Crystal & Space group & System & Functional & Remark & Thermopower S with 1e+18 carriers/cm³ at room temperature [μV/K] & Thermopower S with 1e+19 carriers/cm³ at room temperature [μV/K] & Thermopower S with 1e+20 carriers/cm³ at room temperature [μV/K] & Thermopower S with 1e+21 carriers/cm³ at room temperature [μV/K] \\
\hline
Al5P3Se3 & Pmm2 & holes & HSE06 + SOC & - & 551 & 353 & 159 & 30 \\
double perovskite Ba$_2$CaMoO$_6$ & - & holes in the valence band & HSE06 + SOC & - & 755 & 557 & 360 & 173 \\
Mg$_3$Si$_9$B$_{36}$C & R3m & holes in the valence band & r²SCAN + SOC & The undoped crystal's own electrons and holes change the coefficient by 10 μV/K or more up to 10¹⁸ per cm³ at 900 K, and the second set's often at heavier doping and lower temperature too. Those values hang on the gap, and on giving electrons and holes the same relaxation time. r2SCAN usually makes a gap too narrow. HSE06 gives these bands a gap of 1.64 eV & 585 & 387 & 196 & 43 \\
CsHoS$_2$ & R$\bar{3}$m & holes in the valence band & HSE06 & - & 570 & 373 & 186 & 62 \\
LaNbO4 & P2/c & electrons & HSE06 + SOC & - & -621 & -423 & -232 & -77 \\
rhombohedral Bi & - & electrons in the conduction band & r²SCAN + SOC & The undoped crystal's own electrons and holes change the coefficient by 10 μV/K or more up to 10¹⁹ per cm³ at 300 K, up to 10¹⁹ at 600 K and up to 10²⁰ at 900 K, and the second set's often at heavier doping and lower temperature too. Those values hang on the overlap, and on giving electrons and holes the same relaxation time. r2SCAN can close a real gap. HSE06 gives these bands no gap & -82 & -89 & -43 & -43 \\
γ-Cu$_3$SbS$_3$ & - & electrons in the conduction band & r²SCAN + SOC & The undoped crystal's own electrons and holes change the coefficient by 10 μV/K or more up to 10¹⁸ per cm³ at 900 K, and the second set's often at heavier doping and lower temperature too. Those values hang on the gap, and on giving electrons and holes the same relaxation time. r2SCAN usually makes a gap too narrow. HSE06 gives these bands a gap of 1.93 eV & -609 & -411 & -218 & -64 \\
BaB2S4 & Cc & holes & HSE06 + SOC & - & 694 & 496 & 304 & 135 \\
Cd$_2$SnO$_4$ & Pbam & holes in the valence band & r²SCAN + SOC & The undoped crystal's own electrons and holes change the coefficient by 10 μV/K or more up to 10¹⁸ per cm³ at 900 K, and the second set's often at heavier doping and lower temperature too. Those values hang on the gap, and on giving electrons and holes the same relaxation time. r2SCAN usually makes a gap too narrow. HSE06 gives these bands a gap of 2.05 eV & 746 & 548 & 350 & 157 \\
barite-type SrSO$_4$ & - & holes in the valence band & HSE06 + SOC & - & 718 & 520 & 322 & 137 \\
Ba(ClO$_4$)$_2$·3H$_2$O & P6$_3$/m & holes in the valence band & HSE06 + SOC & The holes are so heavy that they may hop rather than move in bands, which the calculation assumes & 780 & 581 & 383 & 186 \\
Ba$_4$OBr$_6$ & P6$_3$mc & holes in the valence band & r²SCAN + SOC & The holes are so heavy that they may hop rather than move in bands, which the calculation assumes & 732 & 534 & 337 & 148 \\
Li3SmBi2 & P-3m1 & electrons & r²SCAN + SOC & The undoped crystal's own electrons and holes change the coefficient by 10 μV/K or more up to 10²¹ per cm³ at 300 K, up to 10²¹ at 600 K and up to 10²¹ at 900 K, and the second set's often at heavier doping and lower temperature too. Those values hang on the overlap, and on giving electrons and holes the same relaxation time. r2SCAN can close a real gap. In the DFT code and without spin-orbit coupling, HSE06 gives these bands no gap & -14 & -14 & -18 & -35 \\
La$_2$Zr$_2$O$_5$S$_2$ & I4/mmm & holes in the valence band & r²SCAN + SOC & - & 514 & 318 & 145 & 48 \\